DFT results

K5AgCl6 (space group C2/m); r2SCAN+rVV10; number of electrons in occupied 3p states per K atom: 6.0; normalized first moment of the occupied K 3p projected density of states about the VBM: -11.97 eV; number of electrons in occupied 4d states per Ag atom: 10; normalized first moment of the occupied Ag 4d projected density of states about the VBM: -1.22 eV; number of electrons in occupied 3p states per Cl atom: 5.8; normalized first moment of the occupied Cl 3p projected density of states about the VBM: -1.79 eV
ZrW₂B₄ (space group Immm); r²SCAN; number of electrons in occupied 4d states per Zr atom: 3.1; occupied Zr 4d band centre relative to EF: -4.43 eV; number of electrons in occupied 5d states per W atom: 4.9; occupied W 5d band centre relative to EF: -4.15 eV; number of electrons in occupied 2p states per B atom: 2.5; occupied B 2p band centre relative to EF: -5.60 eV
K₃Fe₂Cl₉ (space group P3̄m1); r2SCAN+U+rVV10; number of electrons in occupied 3p states per K atom: 6.0; normalized first moment of the occupied K 3p projected density of states about the VBM: -11.59 eV; number of electrons in occupied 3d states per Fe atom: 5.8; normalized first moment of the occupied Fe 3d projected density of states about the VBM: -5.70 eV; number of electrons in occupied 3p states per Cl atom: 5.6; normalized first moment of the occupied Cl 3p projected density of states about the VBM: -1.58 eV
K3DyOs2O9 (space group P-3m1); r²SCAN; number of electrons in occupied 3p states per K atom: 5.9; occupied K 3p band centre relative to EF: -12.90 eV; number of electrons in occupied 5d states per Dy atom: 1.3; occupied Dy 5d band centre relative to EF: -3.95 eV; number of electrons in occupied 5d states per Os atom: 5.1; occupied Os 5d band centre relative to EF: -5.50 eV
CaPd₄AlSn₂ (space group R3̄m); r²SCAN; number of electrons in occupied 4d states per Pd atom: 9.4; occupied Pd 4d band centre relative to EF: -3.48 eV; number of electrons in occupied 3p states per Al atom: 2.0; occupied Al 3p band centre relative to EF: -4.40 eV; number of electrons in occupied 5s states per Sn atom: 1.4; occupied Sn 5s band centre relative to EF: -7.92 eV
Sc₂NiPt (space group Fm3̄m); r²SCAN; number of electrons in occupied 3d states per Sc atom: 1.9; occupied Sc 3d band centre relative to EF: -2.66 eV; number of electrons in occupied 3d states per Ni atom: 8.9; occupied Ni 3d band centre relative to EF: -1.86 eV; number of electrons in occupied 5d states per Pt atom: 9.0; occupied Pt 5d band centre relative to EF: -4.15 eV
Sn4Te3S (space group Pmn21); r2SCAN+rVV10; number of electrons in occupied 5s states per Sn atom: 1.9; normalized first moment of the occupied Sn 5s projected density of states about the VBM: -6.41 eV; number of electrons in occupied 5p states per Sn atom: 1.9; number of electrons in occupied 5s states per Te atom: 1.8; normalized first moment of the occupied Te 5s projected density of states about the VBM: -11.65 eV; number of electrons in occupied 5p states per Te atom: 4.3
Zr₅Rh₆In (space group Immm); r²SCAN; number of electrons in occupied 4d states per Zr atom: 2.9; occupied Zr 4d band centre relative to EF: -3.13 eV; number of electrons in occupied 4d states per Rh atom: 8.3; occupied Rh 4d band centre relative to EF: -3.15 eV; number of electrons in occupied 5s states per In atom: 1.1; occupied In 5s band centre relative to EF: -6.77 eV
LaMgNiIn3 (space group Pmma); r²SCAN; number of electrons in occupied 5s states per In atom: 1.2; occupied In 5s band centre relative to EF: -6.00 eV; number of electrons in occupied 5p states per In atom: 2.4; occupied In 5p band centre relative to EF: -2.96 eV
C₁₆H₁₈ClNO (space group P1̄); r2SCAN+rVV10; number of electrons in occupied 2p states per N atom: 3.8; normalized first moment of the occupied N 2p projected density of states about the VBM: -4.89 eV; number of electrons in occupied 3p states per Cl atom: 5.1; normalized first moment of the occupied Cl 3p projected density of states about the VBM: -3.20 eV
CaNiCuZn (space group R3m); r²SCAN; number of electrons in occupied 3d states per Ni atom: 9.1; occupied Ni 3d band centre relative to EF: -1.52 eV; number of electrons in occupied 3d states per Cu atom: 9.8; occupied Cu 3d band centre relative to EF: -3.25 eV; number of electrons in occupied 3d states per Zn atom: 10; occupied Zn 3d band centre relative to EF: -7.33 eV
La₂TiCo₁₆ (space group R3m); r²SCAN; number of electrons in occupied 5d states per La atom: 2.6; occupied La 5d band centre relative to EF: -2.78 eV; number of electrons in occupied 4f states per La atom: 0.2; occupied La 4f band centre relative to EF: -1.90 eV; number of electrons in occupied 3d states per Ti atom: 3.0; occupied Ti 3d band centre relative to EF: -2.64 eV
Bi16O25 (space group I-42m); r²SCAN; number of electrons in occupied 6s states per Bi atom: 1.7; normalized first moment of the occupied Bi 6s projected density of states about the VBM: -8.42 eV; number of electrons in occupied 6p states per Bi atom: 1.4; normalized first moment of the occupied Bi 6p projected density of states about the VBM: -3.73 eV; number of electrons in occupied 2p states per O atom: 5.0; normalized first moment of the occupied O 2p projected density of states about the VBM: -2.63 eV
ZrCuP (space group I4/mmm); r²SCAN; number of electrons in occupied 4d states per Zr atom: 3.3; occupied Zr 4d band centre relative to EF: -3.14 eV; number of electrons in occupied 3d states per Cu atom: 9.7; occupied Cu 3d band centre relative to EF: -3.72 eV; number of electrons in occupied 3p states per P atom: 3.8; occupied P 3p band centre relative to EF: -4.79 eV
Ag₄Au₃Ge (space group Immm); r²SCAN; number of electrons in occupied 4d states per Ag atom: 9.9; occupied Ag 4d band centre relative to EF: -4.70 eV; number of electrons in occupied 5d states per Au atom: 9.8; occupied Au 5d band centre relative to EF: -4.38 eV; number of electrons in occupied 4s states per Ge atom: 1.8; occupied Ge 4s band centre relative to EF: -8.06 eV
MnPt9Al2 (space group P4/mmm); r²SCAN; number of electrons in occupied 3d states per Mn atom: 5.5; occupied Mn 3d band centre relative to EF: -2.87 eV; number of electrons in occupied 5d states per Pt atom: 9.0; occupied Pt 5d band centre relative to EF: -3.59 eV; number of electrons in occupied 3p states per Al atom: 2.1; occupied Al 3p band centre relative to EF: -5.07 eV